ZrVS4 (space group P2/m, monoclinic) / HSE06+D3(BJ) / volume of the conventional unit cell 114.5 Å³ / number of atoms in the cell 6
Cs3RbS2 (space group P-4m2) / PET-MAD-S 1.6 (machine-learned potential) / unit-cell volume 263.2 Å³ / number of formula units Z 1
ScNb2Rh9 (space group P4/mmm) / r²SCAN / unit-cell volume 174.8 Å³ / number of formula units Z 1
TaNb2As5 (space group Cmc21) / PET-OMat-S (machine-learned potential) / cell volume (Z = 4) 641.5 Å³
MgCd4STe4 (space group I-4m2, tetragonal) / r²SCAN / unit cell volume 655.5 Å³ / number of formula units Z 2
Y6Pd4MgGa (space group I4/mmm, tetragonal) / HISS / cell volume V 547.9 Å³ / number of atoms in the cell 24
CoPd (space group P-6m2, hexagonal) / PBE / conventional cell volume 26.73 Å³ / number of atoms in the cell 2
Ag2CuCdBr6 (space group P1) / r²SCAN+rVV10 / cell volume V 257.6 Å³ / number of atoms in the cell 10 / volume per atom 25.76 Å³
AgAlTe2 (space group Pmn21) / HSE06 / volume of the conventional unit cell 248.9 Å³ / number of atoms in the cell 8
Li2MoO4 (space group R-3) / optB86b-vdW / unit cell volume (hexagonal axes) 1715 Å³ / number of atoms in the cell 126
LiTi3Nb(PO4)6 (space group R3, rhombohedral) / r²SCAN / unit cell volume (hexagonal axes) 1373 Å³ / number of atoms in the cell 105
ScAs3Se6 (space group P-1) / r²SCAN+rVV10 / unit cell volume 488.6 Å³ / number of formula units Z 2